intermetallic TaNbRuCo$_{3}$ (R3m), +2.4% biaxial strain in the (11-20) plane by r2SCAN meta-GGA -> magnetic moment per atom 0.84 μ_B/atom
PtY$_{8}$Te$_{4}$S$_{3}$ (R$\bar{3}$m) by r2SCAN+rVV10 -> N(E$_{F}$) including spin-orbit coupling 0.39 per eV per atom
Ti4TaAl3 (P4/mmm) by r2SCAN meta-GGA -> interband part of Im ε(ω) at a photon energy of 0.5 eV 79, interband part of Im ε(ω) at a photon energy of 0.75 eV 49, interband part of Im ε(ω) at a photon energy of 1 eV 51, interband part of Im ε(ω) at a photon energy of 1.25 eV 45, interband part of Im ε(ω) at a photon energy of 1.5 eV 30, interband part of Im ε(ω) at a photon energy of 2 eV 23
RaNiO$_{3}$ (radium nickel oxide) (P6$_{3}$/mmc), temperature: 300 by r2SCAN meta-GGA -> lattice thermal conductivity along the most conductive direction at 300 K (BTE, r2SCAN) 57.18 W/m-K, average LTC at 300 K excluding isotope scattering, from r2SCAN Boltzmann transport calculations 22.87 W/m-K, four-phonon scattering rate of heat-carrying phonons normalized to their total rate at 300 K (Boltzmann equation, r2SCAN functional) 13.1 %, cutoff MFP giving half of the total lattice thermal conductivity at 300 K by the BTE with the r2SCAN meta-GGA 39.1 nm, r2SCAN-BTE κ$_{l}$ ∥ a at 300 K 3.49 W/m-K, κ$_{L}$ along b at 300 K (r2SCAN, phonon BTE) 3.49 W/m-K
beta-Mg$_{2}$P$_{2}$O$_{7}$, Li at the Mg position (LiMg) by r2SCAN with HSE06 band edges (remark: further charges may be stable) -> emission bandwidth at 300 K for electron capture by a center of charge 0 0.92 eV
Mg2MnTaO6 (P1) by r2SCAN+U -> 44 component of the elastic stiffness tensor in Voigt notation 84.0 GPa, 55 component of the elastic stiffness tensor in Voigt notation 96.3 GPa, 66 component of the elastic stiffness tensor in Voigt notation 97.3 GPa, 14 component of the elastic stiffness tensor in Voigt notation 3.7 GPa, 15 component of the elastic stiffness tensor in Voigt notation -6.8 GPa, 16 component of the elastic stiffness tensor in Voigt notation 14.6 GPa
Al$_{5}$As$_{3}$SeS$_{2}$ (Pmc2$_{1}$), Ge at the As position (GeAs) by r2SCAN+rVV10, against HSE06's band edges -> donor depth below E$_{c}$ 2.30 eV, acceptor energy level E$_{A}$ measured from the top of the valence band 0.84 eV, deepest defect level measured from the nearest band edge 0.84 eV, acceptor-related photoluminescence band maximum ħω_max 1.90 eV, classical capture barrier 2.39 eV
alpha-RuI$_{3}$ (R$\bar{3}$), two-dimensional crystal, 5 layers by rVV10 -> energy of cleavage 0.36 J/m2
Y$_{2}$O$_{2}$Te (P$\bar{3}$m1) by MACE-MPA-0 (machine-learned potential) -> elastic stiffness c44 46.76 GPa, Poisson's ratio (Hill) 0.255, longitudinal sound speed in the polycrystalline material 4.820 km/s, polycrystalline shear wave velocity 2.766 km/s, Debye characteristic temperature from elastic data 340.1 K
Sc5RuPd4 (P4/mmm), (110) surface, 4.6 Å film by HSE03 (remark: doubtful: it includes the strain energy of another functional's geometry) -> specific surface energy 1.39 J/m2
intermetallic MgPt$_{4}$ (I4/m) by r2SCAN meta-GGA -> heat of formation -0.43 eV atom⁻¹
Mn$_{2}$CrGeN (P$\bar{4}$m2) by r2SCAN meta-GGA -> highest spin moment in any atom-centred sphere 3.24 μB
C2H14B2N2 (P21/c) by r2SCAN+rVV10 -> E_above_hull 149 meV atom⁻¹, energy of cohesion 3.78 eV atom⁻¹, crystallographic density D$_{x}$ 0.93 g cm⁻³
HgZn$_{3}$Te$_{4}$ (mercury zinc telluride) (Pmn2$_{1}$), Te-on-Zn antisite defect (TeZn), site 2a at 0 0.83 0.5, in the growth that favours it most by r2SCAN+rVV10 with HSE06 band edges -> defect formation energy at mid-gap 1.65 eV
orthorhombic Hf$_{3}$AlN (001)/cubic cadmium selenide (110) by r2SCAN+rVV10 (remark: this method failed a lab check: work of separation) -> ideal work of separation (W$_{sep}$) 1.83 J/m2
trigonal beryllium fluoride (10$\bar{1}$0)/monoclinic hafnium oxide (10$\bar{1}$) heterojunction by r2SCAN+rVV10 with HSE06 band edges -> valence-band offset (BeF$_{2}$ minus HfO$_{2}$) -3.42 eV, conduction-band offset (BeF$_{2}$ minus HfO$_{2}$) 1.98 eV
NbCuTe$_{2}$ (niobium copper telluride) (P2$_{1}$/m), (0 1 0) face, 5.7 Å film by HSE06 hybrid DFT -> calculated band gap E$_{g}$ 0.76 eV
CsTl(SeO4)2 (R-3) by r2SCAN meta-GGA -> nearest-neighbour Se–O distance 1.62 Å, nearest-neighbour Tl–O distance 2.25 Å, nearest-neighbour Cs–O distance 3.17 Å
GeTe$_{2}$O$_{6}$ (P2$_{1}$/c), conduction electrons by HSE06+SOC -> Seebeck coefficient (1e+18 cm⁻³ doping, 600 K) -748 μV/K, Seebeck coefficient (1e+19 cm⁻³ doping, 600 K) -550 μV/K, Seebeck coefficient (1e+20 cm⁻³ doping, 600 K) -352 μV/K, Seebeck coefficient (1e+21 cm⁻³ doping, 600 K) -154 μV/K
Gd3CCl3 (I4132) by r2SCAN meta-GGA -> one-dimensional rms displacement of Gd atoms at 0 K 0.034 Å, one-dimensional rms displacement of C atoms at 0 K 0.064 Å, one-dimensional rms displacement of Cl atoms at 0 K 0.054 Å
intermetallic Au$_{2}$Be (I4/mmm) by optB86b-vdW -> magnetic moment per atom 0.00 μ_B/atom
hexagonal diamond (C) by HSE06 hybrid DFT -> calculated band gap E$_{g}$ 4.40 eV [expt.: C (diamond, Fd-3m): band gap 5.47 eV (undoped)]
SrPu3V4O16 (P-4m2) by r2SCAN+U -> total spin moment M$_{spin}$ with spin–orbit coupling (SOC) 13.53 μB per formula unit
Pt2Cu2ZnGa2 (C2/m) by r2SCAN meta-GGA -> abs. cross section per particle volume (small sphere in water, 400–700 nm) 20 μm²/μm³, abs. cross section per particle volume (small sphere in water, 700–1350 nm) 4.7 μm²/μm³
tetragonal niobium phosphide (101)/orthorhombic silicon diselenide (010) by r2SCAN+rVV10 -> shortest distance across the interface 2.59 Å, interfacial dipole shift -0.19 eV
Sr12Al14O33 (I-4), Cd on Al's site by the study of a defect (r2SCAN, along one configuration coordinate) -> full width at half-maximum (FWHM) of the defect-related PL band at 300 K 0.64 eV, defect electron-phonon coupling strength (Huang-Rhys S) 34.1
Mo$_{2}$Sr$_{2}$NO$_{5}$ (P4/mmm) by HSE06 hybrid DFT -> heat of formation -2.15 eV atom⁻¹
Zr2MoCu (Fm-3m) by r2SCAN meta-GGA -> interband part of Im ε(ω) at a photon energy of 3 eV 17, interband part of Im ε(ω) at a photon energy of 5 eV 7.9
LiAgSc2Se3Te (P1) by r2SCAN meta-GGA (remark: without LO-TO splitting) -> highest Γ-point phonon frequency 304 cm^-1
intermetallic Pd$_{2}$CuAuZn (Cmcm) by HSE12s -> average volume per atom 14.7 Å³/atom
Cu$_{2}$InCrO$_{4}$ (copper indium chromium oxide) (P$\bar{3}$m1), at 300 K by r2SCAN+U -> κ$_{L}$ 32 W/m-K, isotopically pure κ$_{ph}$ 33 W/m-K, lattice thermal conductivity including grain-boundary scattering (100 nm grains) 14 W/m-K, lattice component of thermal diffusivity 12 mm²/s, C$_{V}$/V 2.62 MJ/(m³ K), heat-capacity-weighted mean anharmonic linewidth relative to frequency (%) 0.98
SnGeO$_{4}$ (Cmmm), +2.4% biaxial strain in the (100) plane, other dimensions held by HSE06 hybrid DFT -> calculated band gap E$_{g}$ 2.34 eV